{"compound": "Ba2Fe2O5", "space_group": "Cmcm", "method": "r²SCAN+U", "unit cell volume (Z = 4) [Å³]": 553.0}
{"compound": "Ag2S", "space_group": "Cmcm, No. 63", "method": "OFR2", "volume of the unit cell (12 atoms) [Å³]": 235.2, "volume per atom [Å³]": 19.60}
{"compound": "HfZr3Cu2", "space_group": "P4mm, No. 99", "method": "AM05", "unit-cell volume [Å³]": 111.3, "number of formula units Z": 1}
{"compound": "CrIrO4", "space_group": "P-421m", "method": "DFT (r2SCAN)", "volume of the unit cell [Å³]": 121.1, "number of atoms in the cell": 12}
{"compound": "Zr4Al3C6", "space_group": "P63/mmc", "method": "DFT-PBEsol", "cell volume (26 atoms) [Å³]": 315.7}
{"compound": "Sn3Si2O(PO4)6", "space_group": "R-3", "method": "DFT (r2SCAN)", "unit cell volume (hexagonal axes) [Å³]": 1558, "number of formula units Z": 3}
{"compound": "La3Ga3Al2SnO14", "space_group": "P321", "method": "DFT (r2SCAN)", "volume of the conventional unit cell [Å³]": 302.2, "number of atoms in the cell": 23}
{"compound": "Sc2PbTe", "space_group": "R-3m, No. 166", "method": "r²SCAN+rVV10", "unit cell volume (hexagonal axes) [Å³]": 310.4, "number of atoms in the cell": 12, "volume per atom [Å³]": 25.87}
{"compound": "GdFe4Ga8", "space_group": "I4/mmm", "method": "PBE+U", "volume of the conventional unit cell [Å³]": 388.4, "number of formula units Z": 2}
{"compound": "ThCr2Si2-type BaPd2As2", "space_group": "I4/mmm", "method": "vdW-DF", "volume of the unit cell (10 atoms) [Å³]": 234.3, "volume per atom [Å³]": 23.43}
{"compound": "Y2PBrCl2", "space_group": "Pmmm, No. 47", "method": "MACE-MPA-0 (machine-learned potential)", "unit-cell volume [Å³]": 171.4, "number of atoms in the cell": 6}
{"compound": "TiNbCoSi2", "space_group": "C2/m, No. 12", "method": "BEEF-vdW", "unit-cell volume (Z = 4) [Å³]": 280.6, "volume per atom [Å³]": 14.03}
{"compound": "MnP-type IrSi", "method": "vdW-DF2", "volume of the unit cell (8 atoms) [Å³]": 127.1, "volume per atom [Å³]": 15.89}
{"compound": "NaZnP", "space_group": "P4/nmm, No. 129", "method": "DFT-PBEsol", "unit-cell volume (Z = 2) [Å³]": 110.0}
{"compound": "Pb3Ge5", "space_group": "P3m1, No. 156", "method": "SevenNet-l3i5 (machine-learned potential)", "remark": "doubtful: it relaxed to a cell whose proportions differ from the given one's by over 8%", "unit cell volume [Å³]": 239.8, "number of atoms in the cell": 8}
{"compound": "TaSTe", "space_group": "F-43m, No. 216", "method": "vdW-DF-cx", "unit-cell volume (48 atoms) [Å³]": 1135}
{"compound": "CaMn3TiO8", "space_group": "Cm", "method": "DFT (r2SCAN)", "unit cell volume [Å³]": 290.4, "number of atoms in the cell": 26}
{"compound": "BaSrSn", "space_group": "F-43m, No. 216", "method": "DFT (LDA)", "volume of the unit cell (Z = 4) [Å³]": 516.4, "volume per atom [Å³]": 43.03}
{"compound": "Ac", "space_group": "Fm-3m", "method": "DFT (r2SCAN)", "cell volume V (4 atoms) [Å³]": 185.4, "volume per atom [Å³]": 46.35}
{"compound": "NaCuO2", "space_group": "C2/m, No. 12", "method": "DFT (r2SCAN)", "cell volume V [Å³]": 91.04, "number of atoms in the cell": 8}
{"compound": "SrAg4Sb2", "space_group": "R-3m, No. 166", "method": "DFT-PBE", "unit-cell volume (hexagonal axes) [Å³]": 503.6, "number of formula units Z": 3, "volume per atom [Å³]": 23.98}
{"compound": "PtNi3", "space_group": "C2/m, No. 12", "method": "PET-OMat-S (machine-learned potential)", "unit cell volume [Å³]": 193.9, "number of formula units Z": 4}
{"compound": "Y2Mg3Cd5", "space_group": "Amm2", "method": "PET-MAD-S 1.6 (machine-learned potential)", "unit cell volume [Å³]": 484.8, "number of atoms in the cell": 20}
{"compound": "TaTi5", "space_group": "P6/mmm, No. 191", "method": "DFT-PBEsol", "unit cell volume [Å³]": 100.1, "number of atoms in the cell": 6}
{"compound": "MoSb", "space_group": "P6_3/mmc, No. 194", "method": "DFT-PBEsol", "remark": "doubtful", "unit cell volume (Z = 2) [Å³]": 83.52, "volume per atom [Å³]": 20.88}
{"compound": "La2In3N5", "space_group": "Cmc2_1, No. 36", "method": "DFT (r2SCAN)", "unit cell volume (Z = 4) [Å³]": 679.6}
{"compound": "CdGaAsO", "space_group": "R3m, No. 160", "method": "MACE-MPA-0 (machine-learned potential)", "unit cell volume (hexagonal axes, Z = 3) [Å³]": 241.6, "volume per atom [Å³]": 20.13}
{"compound": "Mo2N", "space_group": "I41/amd", "method": "SevenNet-l3i5 (machine-learned potential)", "conventional cell volume (12 atoms) [Å³]": 146.8, "volume per atom [Å³]": 12.23}
{"compound": "zinc-blende GaAs", "space_group": "F-43m", "method": "DFT (r2SCAN)", "cell volume V [Å³]": 181.9, "number of formula units Z": 4}
{"compound": "UIrSi3", "space_group": "I4mm", "method": "MACE-MPA-0 (machine-learned potential)", "cell volume (Z = 2) [Å³]": 168.8}
{"compound": "BaTa4O11", "space_group": "P6_322, No. 182", "method": "r²SCANh", "unit cell volume (32 atoms) [Å³]": 427.5, "volume per atom [Å³]": 13.36}
{"compound": "Li4B3N3Te2", "space_group": "P321, No. 150", "method": "HSE06+D3", "unit-cell volume [Å³]": 179.0, "number of atoms in the cell": 12}